{"formula": "ScY3", "sg": "Pmm2, orthorhombic", "xc": "DFT-r2SCAN", "mean atomic volume [Å³ per atom]": 31}
{"formula": "Ga3AlN2As2", "sg": "R3m, rhombohedral", "xc": "DFT-PBEsol", "mean atomic volume [Å³ per atom]": 17}